Calculated properties

[rSCAN] wurtzite CdSe (P6₃mc, No. 186): volume of the unit cell = 114.8 Å³, number of formula units Z = 2
[revTPSS] Cu₃Ti (Fm-3m, No. 225): volume of the unit cell (Z = 4) = 199.2 Å³
[r²SCAN] YPt8 (I4/mmm): volume of the unit cell = 290.5 Å³, number of atoms in the cell = 18
[r²SCAN+D3(BJ)-ATM] Cu₂GeSTe₂ (Cm, No. 8): volume of the unit cell = 281.1 Å³, number of formula units Z = 2
[GGA-PBEsol] Ti3RuAg4 (P4/mmm): volume of the unit cell (Z = 1) = 126.4 Å³
[r²SCAN0] Mg₂BeF₆ (P312, No. 149): volume of the unit cell (Z = 1) = 84.06 Å³
[r²SCAN] InBNP (Cm, No. 8): volume of the unit cell (16 atoms) = 253.4 Å³
[r²SCAN] CdHg₂Te₃ (I-4m2, No. 119): volume of the unit cell (Z = 2) = 425.3 Å³, volume per atom = 35.45 Å³